Ti4Mn3Fe (P4/mmm) / r2SCAN (remark: doubtful) / lattice parameter a: 3.005 Å / unit-cell parameter c: 12.01 Å
Hf2ZrC2 (R-3m) / r2SCAN / density of states at the Fermi energy including spin-orbit interaction: 0.51 per eV per atom / cohesive energy including spin-orbit coupling: 7.45 eV per atom
Cu2HgSnSe2Te2 (C2) / r2SCAN / formation energy from the elements: -0.25 eV per atom
NaHgRhF6 (P-31c) / r2SCAN / average volume of sodium atoms by Bader partitioning: 7.7 Å^3 / average volume of mercury atoms by Bader partitioning: 18.8 Å^3 / average volume of rhodium atoms by Bader partitioning: 12.0 Å^3 / average volume of fluorine atoms by Bader partitioning: 14.3 Å^3
cristobalite-like GeSe2 (I-42d), As on Ge's site / r2SCAN+rVV10 with HSE06 band edges / ZPL energy for electron capture by the 0 charge state: 1.25 eV / relaxation energy for electron capture in charge state 0: 0.45 eV / average phonon energy ⟨ħω⟩ for electron trapping at a defect of charge 0: 20 meV / lower bound to the Huang-Rhys S factor for electron capture at a centre in charge state 0: 22.3 / classical barrier height Eb for radiationless electron capture at defect charge 0: 0.35 eV / peak photon energy emitted if electron capture by the 0 charge state is radiative: 0.80 eV
CrUO4 (Pbcn) / r2SCAN+U / average on-site IFC (Cr): 356 N/m / average on-site IFC (U): 406 N/m / average on-site IFC (O): 182 N/m
Si (110) with a Ca3WO6 (010) overlayer, coincidence cell 2 / r2SCAN+rVV10 / interfacial work of separation: 2.08 J m-2 / shortest interfacial contact distance: 1.66 Å / interface dipole Δ: -1.22 eV
Al5P2As3 (R3m) / PET-MAD-S 1.6 (machine-learned potential) / lowest q = 0 optical phonon frequency ν_opt (minus sign if imaginary): 55.33 cm-1 / average lattice thermal conductivity at 300 K: 56.14 W/m·K / phonon thermal conductivity κph in the plane normal to c at 300 K: 64.98 W/m·K / κL along the c axis at 300 K: 38.45 W/m·K / directionally averaged lattice thermal conductivity at 300 K without isotope scattering: 56.14 W/m·K
ZrV2O6 (Cm) / r2SCAN+U / bulk modulus K: 165 GPa
CaLa2Bi2 (P4/mbm) / r2SCAN / calculated band-gap energy: 0.00 eV
KNiPdBr6 (C2) / r2SCAN+U+rVV10 shifted to the HSE06 gap / n∞: 2.21 / clamped-ion dielectric permittivity ε(∞): 4.88 / refractive index n (λ = 589 nm): 2.51 / long-wavelength Δn: 0.249 / birefringence Δn at 589 nm: 0.476 / threshold energy for direct absorption of 1 per micrometer: 1.43 eV
C10H20O2Si (P-1) / r2SCAN+rVV10 / electron effective mass along an axis tilted 17 degrees from [101]: 1.1 m0 / electron effective mass along an axis tilted 26 degrees from [10−1]: 1.4 m0 / me* at 11° from the (010) plane normal: 2.5 m0